{"compound": "ZrPbO4", "space_group": "I-4m2", "method": "r²SCAN", "remark": "doubtful", "lattice thermal conductivity in the c direction at 300 K [W m⁻¹ K⁻¹]": 3.512}